Computed values

Compound; Symmetry; Functional; Ti 3d partial density of states at the Fermi level per eV per Ti atom; Fe 3d partial density of states at the Fermi level per eV per Fe atom; P 3p partial density of states at the Fermi level per eV per P atom
Fe2TiP2; P-3m1, trigonal; r²SCAN; 0.79; 1.00; 0.11